{"compound": "Zr7Zn", "space_group": "P4/mmm", "method": "r2SCAN", "bulk modulus [GPa]": 91}
{"compound": "GaSc2YC", "space_group": "P4/mmm, No. 123", "method": "r2SCAN", "bulk modulus [GPa]": 98}
{"compound": "LuTlGeS3", "space_group": "P21/m, No. 11", "method": "r²SCAN+rVV10", "bulk modulus [GPa]": 35}
{"compound": "TaCoCa2O6", "space_group": "P21/m, No. 11", "method": "PBEsol", "bulk modulus [GPa]": 186}
{"compound": "Zn5MgS4Se2", "space_group": "P3m1, No. 156", "method": "PBEsol", "bulk modulus [GPa]": 69}
{"compound": "Al20V2Pr", "space_group": "Fd-3m, No. 227", "method": "r2SCAN", "bulk modulus [GPa]": 99}
{"compound": "Pt3La2CaAs3", "space_group": "R-3c, No. 167", "method": "r2SCAN", "bulk modulus [GPa]": 103}
{"compound": "UO2(O2)·4H2O", "space_group": "C2/c, No. 15", "method": "r²SCAN+rVV10", "bulk modulus [GPa]": 28}
{"compound": "Al5La4Ca", "space_group": "P4/mmm, No. 123", "method": "r2SCAN", "bulk modulus [GPa]": 48}
{"compound": "Hg6TlSe4Br5", "space_group": "I4/m, No. 87", "method": "r²SCAN+rVV10", "bulk modulus [GPa]": 26}
{"compound": "GaLa2N3", "space_group": "C2/c, No. 15", "method": "r²SCAN+rVV10", "bulk modulus [GPa]": 137}
{"compound": "Er(SO4)(OH)", "space_group": "P21/c", "method": "r2SCAN", "bulk modulus [GPa]": 76}
{"compound": "PbGe8Si3", "space_group": "P3m1, No. 156", "method": "MACE-MPA-0 (machine-learned potential)", "bulk modulus [GPa]": 68}
{"compound": "Cs2NpO4", "space_group": "I4/mmm", "method": "r²SCAN+rVV10", "bulk modulus [GPa]": 55}
{"compound": "Ag3In2", "space_group": "P-3m1", "method": "r2SCAN", "bulk modulus [GPa]": 75}
{"compound": "Ru2B", "space_group": "P63/mmc, No. 194", "method": "r2SCAN", "bulk modulus [GPa]": 319}